NbPtS4 (C2/m) by PBE+D3(BJ) -> unit cell volume (12 atoms) 225.8 Å³
NaAg2AlCl6 (R3) by PET-OMat-S (machine-learned potential) -> unit cell volume (hexagonal axes) 701.2 Å³, number of atoms in the cell 30, volume per atom 23.37 Å³
ThCu2Sn2 (P4/nmm) by DFT (r2SCAN) -> volume of the conventional unit cell (Z = 2) 207.8 Å³
BaSrY2S5 (C2/m) by DFT (r2SCAN) -> volume of the conventional unit cell 967.3 Å³, number of formula units Z 4, volume per atom 26.87 Å³
In5P2As3 (R3m) by optB88-vdW -> conventional cell volume (hexagonal axes) 857.3 Å³, number of atoms in the cell 30
NiPdB (Fdd2) by DFT (r2SCAN) -> conventional cell volume (48 atoms) 517.9 Å³
RbTaWO6 (Ima2) by DFT (r2SCAN) -> conventional cell volume (Z = 4) 562.7 Å³
cesium tetrafluoroantimonate (C2) by DFT (r2SCAN) -> unit cell volume (Z = 2) 260.1 Å³
Nb3IrPd2 (P4/mmm) by hybrid DFT (HSE06) -> cell volume 95.27 Å³, number of formula units Z 1
monoclinic zirconium(IV) molybdate (C2/c) by DFT (PBEsol) -> conventional cell volume (44 atoms) 568.8 Å³
Sm4GaSbS9 (Aea2) by PBE+D3 -> conventional cell volume (120 atoms) 2669 Å³
Ti2TaSn (P4/mmm) by DFT (r2SCAN) -> volume of the unit cell (4 atoms) 72.49 Å³, volume per atom 18.12 Å³
Ag5Cu3 (P4/mmm) by r²SCAN+D4 -> volume of the conventional unit cell (8 atoms) 119.3 Å³, volume per atom 14.91 Å³
elemental sulfur (C222_1) by DFT (LDA) -> volume of the conventional unit cell (8 atoms) 174.9 Å³
B19 MoIr (Pmma) by DFT (r2SCAN) -> volume of the conventional unit cell 58.92 Å³, number of atoms in the cell 4
PbSnBi2 (I-42d) by DFT (PBEsol) -> unit cell volume (Z = 4) 681.5 Å³
C12H16N2OS (P-1) by r²SCAN+rVV10 -> cell volume 583.0 Å³, number of atoms in the cell 64
γ-titanium monoaluminide by DFT (PBEsol) -> unit cell volume (Z = 1) 31.53 Å³, volume per atom 15.76 Å³
Ca2ZrTiO6 (Fm-3m) by SevenNet-l3i5 (machine-learned potential) -> volume of the unit cell 521.2 Å³, number of atoms in the cell 40
YNi4Si (Cmmm) by PET-OMat-S (machine-learned potential) -> unit cell volume 162.8 Å³, number of formula units Z 2, volume per atom 13.56 Å³
Ca16Y31AlO64 (R-3m) by DFT (r2SCAN) -> cell volume V (hexagonal axes, 336 atoms) 5245 Å³
LiYPdGe (F-43m) by DFT (r2SCAN) -> unit-cell volume (16 atoms) 274.1 Å³
V7Pd (Im-3m) by DFT (PBEsol) -> conventional cell volume (Z = 2) 208.9 Å³
CdZn2HgTe4 (I-4) by WC -> unit-cell volume 497.4 Å³, number of atoms in the cell 16
rock-salt lead monotelluride by PET-OMat-S (machine-learned potential) -> volume of the unit cell 284.0 Å³, number of atoms in the cell 8
HoTa4C5 (R-3m) by DFT (PBE) -> cell volume V (hexagonal axes, 30 atoms) 357.0 Å³
K2MgC2O6 (R-3m) by DFT (PBEsol) -> cell volume V (hexagonal axes, 33 atoms) 395.6 Å³, volume per atom 11.99 Å³
SnSiO4 (C222_1) by MACE-MPA-0+D3(BJ) (machine-learned potential) -> cell volume 382.9 Å³, number of formula units Z 4
FeTiSnO6 (P2) by r²SCAN+U+rVV10 -> unit cell volume (72 atoms) 834.5 Å³
Ti4N4SO (Cm) by AM05 -> unit cell volume 334.1 Å³, number of formula units Z 2
HfTi2InC (P4/mmm) by DFT (LDA) -> cell volume V (5 atoms) 77.35 Å³, volume per atom 15.47 Å³
RuCuAl (F-43m) by rSCAN -> unit cell volume 178.3 Å³, number of formula units Z 4, volume per atom 14.86 Å³